Simulation summary

Formula & Symmetry & Method & Remark & Result \\
\hline
B1 Cu6 Sn2 & Fm-3m, #225 & BLYP & - & conventional cell volume 542.1 Å³; number of formula units Z 4 \\
Ge1 Ru2 Si1 & P2$_{1}$, #4 & PET-OMAD-S (machine-learned potential) & - & conventional cell volume 107.7 Å³; number of formula units Z 2 \\
La1 Na3 O3 & Pm-3m, #221 & PBEsol & - & conventional cell volume (Z = 1) 113.7 Å³ \\
RbCaSbBr6 & P312 & AM05 & - & conventional cell volume 357.3 Å³; number of atoms in the cell 9; volume per atom 39.70 Å³ \\
Co3 Si2 & P-3m1, #164 & PET-OMat-S (machine-learned potential) & - & conventional cell volume (5 atoms) 57.99 Å³ \\
Mg4 Mn1 Te5 & I-4, #82 & r2SCAN+rVV10 & - & conventional cell volume 659.2 Å³; number of atoms in the cell 20 \\
Ag2 Mg1 Ni3 & P-3m1, #164 & PET-OMat-S (machine-learned potential) & - & conventional cell volume (6 atoms) 83.89 Å³ \\
ScOF (scandium oxide fluoride) & Pmmn, #59 & HSE06+D3 & - & conventional cell volume 68.94 Å³; number of atoms in the cell 6; volume per atom 11.49 Å³ \\
Ge2 La1 Mg1 Pd2 & P-3m1, #164 & SevenNet-l3i5 (machine-learned potential) & - & conventional cell volume (6 atoms) 117.9 Å³ \\
Fe$_{3}$O$_{4}$ (triiron tetraoxide) & Fd-3m, #227 & PBEsol & not the ground state & conventional cell volume 524.2 Å³; number of formula units Z 8 \\
K3 Mo10 O30 & C2/m, #12 & SCAN & - & conventional cell volume (86 atoms) 1210 Å³; volume per atom 14.07 Å³ \\
Ga2 I3 & P2$_{1}$/c, #14 & r2SCAN+rVV10 & - & conventional cell volume 734.6 Å³; number of atoms in the cell 20 \\
K4BeP2 & R-3m & PET-OMAD-S (machine-learned potential) & - & conventional cell volume (hexagonal axes, Z = 3) 656.7 Å³; volume per atom 31.27 Å³ \\
Mo2 Si1 & P-31m, #162 & PET-OMAD-S (machine-learned potential) & - & conventional cell volume (Z = 3) 155.2 Å³ \\
Cr3ReFe2Al2 & Fmmm & HSE06 & - & conventional cell volume (Z = 4) 378.2 Å³; volume per atom 11.82 Å³ \\
Y2O2(CN2) & Fmmm & r2SCAN & - & conventional cell volume 376.6 Å³; number of formula units Z 4; volume per atom 13.45 Å³ \\